Simulation summary

[PET-MAD-S 1.6 (machine-learned potential)] Hf₃NbPd₈ (space group Immm): isotropic shear modulus μ (Hill approximation) = 49.21 GPa, Hill-averaged Young's modulus = 134.3 GPa, Voigt-Reuss-Hill Poisson ratio ν_VRH = 0.364, polycrystalline longitudinal elastic wave velocity vl = 4.319 km s⁻¹, speed of sound (shear waves, polycrystal) = 1.994 km s⁻¹, θD^el = 262.5 K
[SevenNet-0 (machine-learned potential)] Li₂YbErF₈ (space group I4̄): isotropic shear modulus μ (Hill approximation) = 26.05 GPa, Hill-averaged Young's modulus = 70.60 GPa, stiffness matrix element C11 = 116.1 GPa, stiffness matrix element C12 = 63.53 GPa, stiffness matrix element C13 = 64.65 GPa, stiffness matrix element C33 = 113.3 GPa
[PET-OMat-S (machine-learned potential)] MgTa₃B₈ (space group P6/mmm): isotropic shear modulus μ (Hill approximation) = 173.1 GPa, Hill-averaged Young's modulus = 419.3 GPa, stiffness matrix element C11 = 564.6 GPa, stiffness matrix element C12 = 63.59 GPa, stiffness matrix element C13 = 142.7 GPa, stiffness matrix element C33 = 368.0 GPa
[PET-MAD-S 1.6 (machine-learned potential)] Ti₂TaGe₆ (space group C222): isotropic shear modulus μ (Hill approximation) = 86.73 GPa, Hill-averaged Young's modulus = 208.8 GPa, Voigt-Reuss-Hill Poisson ratio ν_VRH = 0.204, polycrystalline longitudinal elastic wave velocity vl = 5.295 km s⁻¹, speed of sound (shear waves, polycrystal) = 3.229 km s⁻¹, θD^el = 423.1 K
[PET-MAD-S 1.6 (machine-learned potential)] SrAg₂GeS₃Se (space group P2): isotropic shear modulus μ (Hill approximation) = 15.38 GPa, Hill-averaged Young's modulus = 40.98 GPa, highest Gamma-point phonon wavenumber of the calculated cell = 373.6 cm⁻¹, relative energy vs. P1 ordering = 1.603 meV/atom, Voigt-Reuss-Hill Poisson ratio ν_VRH = 0.333, polycrystalline longitudinal elastic wave velocity vl = 3.542 km s⁻¹
[PET-OMat-S+D3(BJ) (machine-learned potential)] CdZn₃Se₂Te₂ (space group Amm2): isotropic shear modulus μ (Hill approximation) = 20.06 GPa, Hill-averaged Young's modulus = 53.18 GPa, Voigt-Reuss-Hill Poisson ratio ν_VRH = 0.326
[PBEsol] LaYLuAlO₆ (space group R3): isotropic shear modulus μ (Hill approximation) = 74.85 GPa, Hill-averaged Young's modulus = 194.0 GPa, highest Gamma-point phonon wavenumber of the calculated cell = 685.2 cm⁻¹, alloy formation enthalpy from the R3̄ parent compounds Y₂LuAlO₆ and La₂LuAlO₆ = 4.119 meV/atom, Voigt-Reuss-Hill Poisson ratio ν_VRH = 0.296, polycrystalline longitudinal elastic wave velocity vl = 6.031 km s⁻¹
[rVV10] AgAuBr₂Cl₂ (space group P1̄): isotropic shear modulus μ (Hill approximation) = 7.44 GPa, Hill-averaged Young's modulus = 20.15 GPa, highest Gamma-point phonon wavenumber of the calculated cell = 308.4 cm⁻¹, alloy formation enthalpy from the C2/c parent compounds AgAuCl₄ and AgAuBr₄ = 2.392 meV/atom, Voigt-Reuss-Hill Poisson ratio ν_VRH = 0.353
[MACE-MPA-0 (machine-learned potential)] Ti₂WFe₃ (space group P4/mmm): isotropic shear modulus μ (Hill approximation) = 79.86 GPa, Hill-averaged Young's modulus = 208.6 GPa, stiffness matrix element C11 = 257.2 GPa, stiffness matrix element C12 = 97.14 GPa, stiffness matrix element C13 = 160.6 GPa, stiffness matrix element C33 = 293.6 GPa
[SevenNet-0 (machine-learned potential)] HfIrAu (space group Cmcm): isotropic shear modulus μ (Hill approximation) = 30.22 GPa, Hill-averaged Young's modulus = 85.83 GPa, Voigt-Reuss-Hill Poisson ratio ν_VRH = 0.420, polycrystalline longitudinal elastic wave velocity vl = 3.544 km s⁻¹, speed of sound (shear waves, polycrystal) = 1.315 km s⁻¹, θD^el = 169.6 K
[SevenNet-l3i5 (machine-learned potential)] Cs₃RbSr₂Ca₂As₄ (space group Fmm2): isotropic shear modulus μ (Hill approximation) = 5.24 GPa, Hill-averaged Young's modulus = 14.10 GPa, highest Gamma-point phonon wavenumber of the calculated cell = 185.0 cm⁻¹, alloy formation enthalpy from the P4̄m2 parent compounds Rb₂SrCaAs₂ and Cs₂SrCaAs₂ = 1.438 meV/atom, Voigt-Reuss-Hill Poisson ratio ν_VRH = 0.346, polycrystalline longitudinal elastic wave velocity vl = 2.496 km s⁻¹
[PBEsol] CsLaS2O8 (space group P-3m1): isotropic shear modulus μ (Hill approximation) = 10.66 GPa, Hill-averaged Young's modulus = 27.28 GPa, stiffness matrix element C11 = 49.12 GPa, stiffness matrix element C12 = 24.10 GPa, stiffness matrix element C13 = 9.84 GPa
[PBEsol] antifluorite sodium monosulfide (space group Fm3̄m): isotropic shear modulus μ (Hill approximation) = 19.01 GPa, Hill-averaged Young's modulus = 47.63 GPa, stiffness matrix element C11 = 59.88 GPa, stiffness matrix element C12 = 18.28 GPa, stiffness matrix element C44 = 17.90 GPa, Voigt-Reuss-Hill Poisson ratio ν_VRH = 0.253; vs measured: C11 = 81.4 GPa (antifluorite), C12 = 33.4 GPa (antifluorite), C44 = 21.3 GPa (antifluorite)
[PET-MAD-S 1.6 (machine-learned potential)] HgCd₃S₃Te (space group R3m): isotropic shear modulus μ (Hill approximation) = 14.96 GPa, Hill-averaged Young's modulus = 41.00 GPa, stiffness matrix element C11 = 77.69 GPa, stiffness matrix element C12 = 42.41 GPa, stiffness matrix element C13 = 37.97 GPa, stiffness matrix element C33 = 82.81 GPa
[PET-MAD-S 1.6 (machine-learned potential)] YHfRuAg (space group P4mm): isotropic shear modulus μ (Hill approximation) = 49.76 GPa, Hill-averaged Young's modulus = 127.9 GPa, stiffness matrix element C11 = 205.3 GPa, stiffness matrix element C12 = 50.87 GPa, stiffness matrix element C13 = 63.44 GPa, stiffness matrix element C33 = 138.0 GPa
[PET-MAD-S 1.6 (machine-learned potential)] MgHg₄Zn₃Te₈ (space group P3m1): isotropic shear modulus μ (Hill approximation) = 14.45 GPa, Hill-averaged Young's modulus = 38.82 GPa, stiffness matrix element C11 = 60.85 GPa, stiffness matrix element C12 = 32.83 GPa, stiffness matrix element C13 = 26.54 GPa, stiffness matrix element C33 = 77.97 GPa
[SevenNet-l3i5 (machine-learned potential)] GaAuBi₂ (space group R3m): isotropic shear modulus μ (Hill approximation) = 4.12 GPa, Hill-averaged Young's modulus = 11.97 GPa, stiffness matrix element C11 = 45.06 GPa, stiffness matrix element C12 = 35.20 GPa, stiffness matrix element C13 = 41.77 GPa, stiffness matrix element C33 = 56.46 GPa
[PET-MAD-S 1.6 (machine-learned potential)] Cs₂MgCdBr₆ (space group Fm3̄m): isotropic shear modulus μ (Hill approximation) = 15.54 GPa, Hill-averaged Young's modulus = 39.17 GPa, stiffness matrix element C11 = 47.69 GPa, stiffness matrix element C12 = 16.98 GPa, stiffness matrix element C44 = 15.67 GPa, Voigt-Reuss-Hill Poisson ratio ν_VRH = 0.260
[PET-OMAD-S+D3(BJ) (machine-learned potential)] KNaZn₂As₂ (space group P3̄m1): isotropic shear modulus μ (Hill approximation) = 29.74 GPa, Hill-averaged Young's modulus = 71.70 GPa, stiffness matrix element C11 = 133.7 GPa, stiffness matrix element C12 = 39.57 GPa, stiffness matrix element C13 = 15.36 GPa, stiffness matrix element C33 = 36.58 GPa
[PET-OMAD-S (machine-learned potential)] In₂Ga₅PAs₆ (space group R3m): isotropic shear modulus μ (Hill approximation) = 31.89 GPa, Hill-averaged Young's modulus = 81.44 GPa, stiffness matrix element C11 = 108.0 GPa, stiffness matrix element C12 = 38.41 GPa, stiffness matrix element C13 = 33.09 GPa, stiffness matrix element C33 = 122.3 GPa
[PET-MAD-S 1.6+D3(BJ) (machine-learned potential)] AgInTeSe (space group I212121): isotropic shear modulus μ (Hill approximation) = 12.61 GPa, Hill-averaged Young's modulus = 34.64 GPa, alloy formation enthalpy from the I4̄2d parent compounds AgInTe₂ and AgInSe₂ = 7.937 meV/atom, Voigt-Reuss-Hill Poisson ratio ν_VRH = 0.373, polycrystalline longitudinal elastic wave velocity vl = 3.256 km s⁻¹, speed of sound (shear waves, polycrystal) = 1.464 km s⁻¹
[PET-MAD-S 1.6+D3(BJ) (machine-learned potential)] SnGeSi₄N₈ (space group Pm): isotropic shear modulus μ (Hill approximation) = 90.95 GPa, Hill-averaged Young's modulus = 234.5 GPa, Voigt-Reuss-Hill Poisson ratio ν_VRH = 0.289, Vickers hardness predicted by an empirical model = 13.73 GPa, polycrystalline longitudinal elastic wave velocity vl = 8.460 km s⁻¹, speed of sound (shear waves, polycrystal) = 4.606 km s⁻¹
[PET-MAD-S 1.6+D3(BJ) (machine-learned potential)] Ba2SrNBi (space group P4/mmm): isotropic shear modulus μ (Hill approximation) = 31.21 GPa, Hill-averaged Young's modulus = 75.67 GPa, stiffness matrix element C11 = 89.01 GPa, stiffness matrix element C12 = 15.66 GPa, stiffness matrix element C13 = 24.43 GPa, stiffness matrix element C33 = 87.97 GPa
[GFN1-xTB (tight binding)] HfPt₇ (space group Fm3̄m): isotropic shear modulus μ (Hill approximation) = 14.54 GPa, Hill-averaged Young's modulus = 42.25 GPa, stiffness matrix element C11 = 166.8 GPa, stiffness matrix element C12 = 140.4 GPa, stiffness matrix element C44 = 15.49 GPa, Voigt-Reuss-Hill Poisson ratio ν_VRH = 0.453